First-principles data

r2SCAN+rVV10 gives AgZnAlTe<sub>3</sub> in No. 8 a unit cell volume of 354.7 Å³ and a number of formula units Z of 2. DFT (PBEsol) predicts that β-PtI<sub>2</sub> has a unit cell volume (Z = 4) of 380.5 Å³. MACE-MPA-0 (machine-learned potential) gives In<sub>2</sub>GaAs<sub>3</sub> in No. 44 a unit cell volume (Z = 2) of 332.7 Å³ and a volume per atom of 27.72 Å³. DFT (PBE) gives Ga<sub>5</sub>InN<sub>6</sub> in No. 156 a unit cell volume of 149.3 Å³ and a number of formula units Z of 1. EAM (force field) predicts that TiW4 in C2/m has a unit cell volume of 162.5 Å³, a number of formula units Z of 2 and a volume per atom of 16.25 Å³. r2SCAN meta-GGA gives CaCu<sub>3</sub>O<sub>4</sub> in No. 223 a unit cell volume (Z = 2) of 170.4 Å³. HSE06 hybrid DFT predicts that Ag<sub>4</sub>SnSiS<sub>2</sub>Te<sub>4</sub> in No. 8 has a unit cell volume of 688.7 Å³ and a number of formula units Z of 2. r2SCAN+rVV10 gives AgHg2GaSe4 in I-4 a unit cell volume (16 atoms) of 426.7 Å³ and a volume per atom of 26.67 Å³. r2SCAN meta-GGA gives ScTiS in No. 129 a unit cell volume (Z = 2) of 109.0 Å³. DFT (PBEsol) predicts that RbZn5 in P6/mmm has a unit cell volume of 117.1 Å³ and a number of atoms in the cell of 6. DFT (PBEsol) predicts that CoIr<sub>2</sub>Pd<sub>3</sub> in No. 155 has a unit cell volume (hexagonal axes, Z = 3) of 248.0 Å³. DFT (PBEsol) predicts that Na<sub>3</sub>Ag<sub>3</sub>As<sub>2</sub> in No. 166 has a unit cell volume (hexagonal axes, Z = 3) of 543.1 Å³ and a volume per atom of 22.63 Å³. r2SCAN+U+rVV10 gives LiNi<sub>2</sub>ScO<sub>4</sub> in No. 65 a unit cell volume of 150.1 Å³ and a number of atoms in the cell of 16. HSE06 hybrid DFT predicts that Ru<sub>4</sub>NiGe<sub>5</sub> in No. 12 has a unit cell volume of 267.3 Å³ and a number of formula units Z of 2. WC predicts that LiCuGa2O4 in P-6m2 has a unit cell volume of 88.18 Å³ and a number of formula units Z of 1. r2SCAN meta-GGA gives Cs<sub>2</sub>CdSiO<sub>4</sub> in No. 82 a unit cell volume (16 atoms) of 298.1 Å³ and a volume per atom of 18.63 Å³. r2SCAN meta-GGA gives LiIrSe2 in R-3m, #166 a unit cell volume (hexagonal axes) of 223.7 Å³ and a number of atoms in the cell of 12. DFT (PBEsol) gives ThCr2Si2-type ScCo<sub>2</sub>Si<sub>2</sub> a unit cell volume of 133.3 Å³ and a number of atoms in the cell of 10. DFT (PBE) gives CuInTe<sub>2</sub> in No. 12 a unit cell volume of 201.9 Å³ and a number of formula units Z of 2. MACE-MPA-0 (machine-learned potential) gives B2 TiNi in Pm-3m a unit cell volume (2 atoms) of 27.45 Å³ and a volume per atom of 13.73 Å³. PET-OMAD-S (machine-learned potential) predicts that ordered Ga<sub>0.5</sub>Al<sub>0.5</sub>N in No. 156 has a unit cell volume (4 atoms) of 43.72 Å³. DFT-LDA predicts that CClN in No. 59 has a unit cell volume (Z = 2) of 103.6 Å³. r2SCAN meta-GGA gives AgBO2 in C2/c a unit cell volume of 195.1 Å³, a number of formula units Z of 4 and a volume per atom of 12.20 Å³. DFT (PBE) gives ordered TiSi<sub>0.75</sub>Ge<sub>0.25</sub> in No. 10 a unit cell volume (8 atoms) of 120.9 Å³.